Computed values

When C15H23NO5 in P1 is calculated with r2SCAN+rVV10, the bulk elastic modulus is 14 GPa.
We ran HSE on In4PBiSb2 in Amm2 and found that its bulk elastic modulus is 46 GPa.
When LaNiAl in C2/m is calculated with MACE-MPA-0 (machine-learned potential), the bulk elastic modulus is 57 GPa.
We ran GGA-PBEsol on Ba2SrSi6 in R-3 and found that its bulk elastic modulus is 58 GPa.
When PtPdNi2Si2 in P4mm is calculated with GGA-PBEsol, the bulk elastic modulus is 222 GPa.
When Zr3Ge2 in P4/mbm is calculated with r²SCAN, the bulk elastic modulus is 131 GPa.
We ran r2SCAN+rVV10 on RbNaHfTeO6 in F-43m and found that its bulk elastic modulus is 179 GPa.
When Sc3IrSi3 in Pnma is calculated with r²SCAN, the bulk elastic modulus is 135 GPa.
When CdSnSe in P3m1 is calculated with HSE, the bulk elastic modulus is 41 GPa.
We ran r²SCAN on La2ScPt4Ge3 in P-4m2 and found that its bulk elastic modulus is 123 GPa.
We ran HSE on ordered CaAuAs0.5P0.5 in P3m1 (remark: doubtful) and found that its bulk elastic modulus is 70 GPa.
We ran GGA-PBEsol on CaZrTi2O7 in C2 and found that its bulk elastic modulus is 122 GPa.
When RbZn4(BO3)3 in P2/c is calculated with r²SCAN, the bulk elastic modulus is 62 GPa.
We ran r2SCAN+U on Cd3V2O8 in C2/m and found that its bulk elastic modulus is 114 GPa.
When La6As2P3Se in C2/m is calculated with r2SCAN+rVV10, the bulk elastic modulus is 76 GPa.
We ran r2SCAN+U on Li2MnSiO4 in Pmn21 and found that its bulk elastic modulus is 95 GPa.
We ran r²SCAN on LiZnGeO2(BO3) in Pbam and found that its bulk elastic modulus is 157 GPa.
We ran r2SCAN+rVV10 on SnTe2 in I-42d and found that its bulk elastic modulus is 18 GPa.
We ran r²SCAN on BaPd2Ga5 in Immm and found that its bulk elastic modulus is 68 GPa.
When GeVO4 in I-4 is calculated with r2SCAN+U, the bulk elastic modulus is 19 GPa.
When Mg4Ni3Pd in R-3m is calculated with r²SCAN, the bulk elastic modulus is 98 GPa.
We ran r2SCAN+rVV10 on ordered VTe0.5Se1.5 in Pm and found that its bulk elastic modulus is 40 GPa.
We ran r²SCAN on SrRh2(P2O7)2 in P-1 and found that its bulk elastic modulus is 90 GPa.
We ran r2SCAN+U on CrVAsO6 in P42nm and found that its bulk elastic modulus is 249 GPa.